Simulation summary

compound & symmetry & system & theory & remark & result \\
\hline
orthorhombic Rh$_{4}$CuAl$_{3}$ & Pmmm, No. 47 & - & DFT (r2SCAN) & - & hyperbolic bandwidth 0.00 eV; avg. Im ε$_{inter}$ for λ from 800 to 2500 nm 30 \\
triclinic RuSi$_{4}$P$_{4}$ & P1, No. 1 & - & DFT (r2SCAN) & - & elastic stiffness C24 31.7 GPa; elastic stiffness C25 -17.6 GPa; elastic stiffness C26 -13.8 GPa; elastic stiffness C34 -13.6 GPa; elastic stiffness C35 18.3 GPa; elastic stiffness C36 6.3 GPa \\
tetragonal Hf$_{2}$Pt$_{9}$Sn & P4/mmm, No. 123 & 119Sn Mössbauer effect & DFT (r2SCAN) & - & Sn Mössbauer isomer shift with respect to CaSnO$_{3}$ or SnO$_{2}$ 1.45 mm/s; ΔE$_{Q}$(Sn) -0.19 mm/s; zz component of the Sn electric-field-gradient tensor in its principal axis system 2.27 ×10²¹ V/m²; EFG asymmetry parameter η at the Sn site 0.00 \\
monoclinic BeGeAsP & Cc, No. 9 & - & r2SCAN+rVV10 & - & bulk elastic modulus 86 GPa \\
tetragonal HfSnO$_{4}$ & I4$_{1}$md, No. 109 & - & DFT (r2SCAN) & - & electron–LO-phonon coupling constant α$_{e}$ 1.50; electron polaron binding energy 112 meV; e⁻ polaron eff. mass 0.46 m_e; Fröhlich coupling constant α for holes 3.39; h⁺ polaron binding energy 261 meV; polaron mass for holes 3.8 m_e \\
Cs3OI & Pm-3m & - & DFT (PBEsol) & - & effective mass of electrons 0.30 m_e \\
orthorhombic SrGa$_{4}$O$_{7}$ & Pmn2$_{1}$, No. 31 & p-type conduction & HSE06 with spin–orbit coupling & - & thermoelectric power (TEP) at 300 K with doping of 1e+18 per cubic centimetre 743 μV/K; thermoelectric power (TEP) at 300 K with doping of 1e+19 per cubic centimetre 544 μV/K; thermoelectric power (TEP) at 300 K with doping of 1e+20 per cubic centimetre 346 μV/K; thermoelectric power (TEP) at 300 K with doping of 1e+21 per cubic centimetre 149 μV/K \\
orthorhombic RhBi$_{3}$(001) surface & Pnma, No. 62 & - & RPBE & on (001), next to Bi & activation barrier E$_{a}$ for O$_{2}$(ads) dissociation calculated with the RPBE functional 0.39 eV; RPBE dissociative adsorption energy of O$_{2}$ (adjacent fragments) -2.53 eV \\
Pd/CdS(000-1) Schottky contact & - & - & DFT (r2SCAN) & - & energy per unit interface area 0.550 J m-2 \\
monoclinic PbMg(SO$_{4}$)$_{2}$ & C2/m, No. 12 & - & DFT (r2SCAN) & - & zz component of the S electric-field-gradient tensor in its principal axis system -0.79 ×10²¹ V/m²; EFG asymmetry parameter η at the S site 0.79; S NQCC (absolute value) 1.32 MHz; S NQR frequency ν$_{NQR}$ (highest line) 0.724 MHz \\
pyrochlore Sm$_{2}$Ti$_{2}$O$_{7}$ & - & - & hybrid DFT (HSE06) & - & volumetric mass density 6.35 g/cm3; signed distance to the hull of all other phases (positive above) 24 meV/atom \\
cubic ZnIr$_{2}$S$_{4}$ & Fd-3m, No. 227 & - & DFT (r2SCAN) & - & ΔE$_{f}$ -0.64 eV/atom \\
monoclinic Au$_{2}$MoO$_{4}$ & P2/c, No. 13 & - & DFT (r2SCAN) & - & magnetic moment 0.00 Bohr magnetons per atom \\
KNpI6 & C2/m & - & r2SCAN+rVV10 shifted to the HSE06 gap & - & theoretical onset energy in excess of the band gap E$_{g}$ 0.23 eV; direct absorption onset at α = 10 μm⁻¹ 1.28 eV; direct contribution to the absorption coefficient at 589 nm 15 per μm; ideal PCE at 0.5 μm absorber thickness (direct transitions only) 7.8 % \\
orthorhombic RbLa$_{2}$AgS$_{4}$ & Cmcm, No. 63 & - & r2SCAN+rVV10 & - & theoretical lowest direct bandgap 1.88 eV \\
TlBr(110) with a WC(10-10) overlayer & - & - & r2SCAN+rVV10 with HSE06 band edges & this method failed a lab check: a barrier's change between two metals on one substrate & φ$_{Bn}$ 1.32 eV; φ$_{Bp}$ 0.53 eV \\
Lu2C3N6 & R32 & +0.75% biaxial strain in the (10-10) plane & hybrid DFT (HSE06) & - & theoretical direct band gap 4.990 eV \\
tetragonal SrScB$_{12}$ & P4/mmm, No. 123 & - & DFT (r2SCAN) & - & bare intraband plasma frequency ħω_p 3.07 eV; smallest eigenvalue of the unscreened plasma frequency tensor 2.30 eV; lowest bulk plasmon energy 1.16 eV; width of the transparent window on the high-energy side of the plasmon 0.37 eV; solar absorptance of an opaque sample 65 %; T$_{lum}$ (film thickness 10 nm) 47 % \\
gunningite (ZnSO$_{4}$·H$_{2}$O) & - & - & DFT (r2SCAN) & - & root-mean-square displacement of zinc atoms along a at 298 K 0.092 Å; rms displacement of Zn along the b axis at 298 K 0.096 Å; rms vibrational amplitude of zinc in the c direction at 298 K 0.091 Å; root-mean-square displacement of hydrogen atoms along a at 298 K 0.164 Å; rms displacement of H along the b axis at 298 K 0.165 Å; rms vibrational amplitude of hydrogen in the c direction at 298 K 0.162 Å \\
PrHg(100)/BiCuS$_{2}$(001) interface & - & - & r2SCAN+rVV10 & - & shortest nearest-neighbor distance across the interface 2.78 Å; interfacial dipole energy -1.78 eV \\
tetragonal La$_{3}$Ta$_{2}$N$_{5}$Se$_{2}$ & I4/mmm, No. 139 & p-type conduction & r2SCAN with spin–orbit coupling & The undoped crystal's own electrons and holes change the coefficient by 10 μV/K or more up to 10¹⁹ per cm³ at 600 K and up to 10²⁰ at 900 K, and the second set's often at heavier doping and lower temperature too. Those values, of which some even have their sign reversed, hang on the gap, and on giving electrons and holes the same relaxation time. r2SCAN usually makes a gap too narrow. HSE06 gives these bands a gap of 0.72 eV & thermoelectric power (TEP) at 300 K with doping of 1e+18 per cubic centimetre 410 μV/K; thermoelectric power (TEP) at 300 K with doping of 1e+19 per cubic centimetre 225 μV/K; thermoelectric power (TEP) at 300 K with doping of 1e+20 per cubic centimetre 93 μV/K; thermoelectric power (TEP) at 300 K with doping of 1e+21 per cubic centimetre 45 μV/K \\
monoclinic CuZnP$_{4}$O$_{12}$ & C2/c, No. 15 & - & hybrid DFT (HSE06) & - & max abs(m) in Cu atomic spheres 0.82 Bohr magnetons \\
Lu2CCl2 & R-3m & electrons & HSE06 with spin–orbit coupling & - & thermoelectric power (TEP) at 600 K with doping of 1e+18 per cubic centimetre -664 μV/K; thermoelectric power (TEP) at 600 K with doping of 1e+19 per cubic centimetre -466 μV/K; thermoelectric power (TEP) at 600 K with doping of 1e+20 per cubic centimetre -268 μV/K; thermoelectric power (TEP) at 600 K with doping of 1e+21 per cubic centimetre -81 μV/K \\
tetragonal Ba$_{2}$Rh$_{3}$IrSb$_{4}$ & P-4m2, No. 115 & - & DFT (r2SCAN) & - & Ba 5d PDOS at E$_{F}$ (states/eV/Ba atom) 0.40; Rh 4d PDOS at E$_{F}$ (states/eV/Rh atom) 0.53; Ir 5d PDOS at E$_{F}$ (states/eV/Ir atom) 0.73; Sb 5s PDOS at E$_{F}$ (states/eV/Sb atom) 0.031; Sb 5p PDOS at E$_{F}$ (states/eV/Sb atom) 0.35 \\